Calculated properties

Cs2Pd3P2 (P-3m1) / r2SCAN+rVV10 / net moment 0.00 μB/formula unit
Fe3CoNi (Cmcm) / PBEsol+SOC (remark: another spin order may be lower) / net moment 9.70 μB/formula unit
TlAgPb2F6 (P3m1) / DFT (PBEsol) / net moment 0.00 μB/formula unit
Mo2N (dimolybdenum nitride) (Pnnm) / DFT (PBEsol) / net moment 0.00 μB/formula unit
Ba2BiVO6 (P4/mmm) / DFT (PBEsol) / net moment 0.42 μB/formula unit
Ba3Te2O9 (P63/mmc) / DFT (r2SCAN) / net moment 0.00 μB/formula unit
Co7Pd (Fm-3m) / DFT (r2SCAN) / net moment 13.69 μB/formula unit
Rh2SiSe5 (P2/m) / r2SCAN+rVV10 / net moment 0.00 μB/formula unit